Calculated properties

monoclinic MgAu₃In in Cm, No. 8 | r2SCAN | absolute value of the nuclear quadrupole coupling constant of indium 94.9 MHz | highest-frequency In NQR line 15.2 MHz
rhombohedral Sr₃InCrO₆ in R3̄c, No. 167, thallium-on-indium substitution, site fraction 1/4 | r²SCAN+rVV10 (remark: not the ground state) | substitution energy E_sub 2.5 eV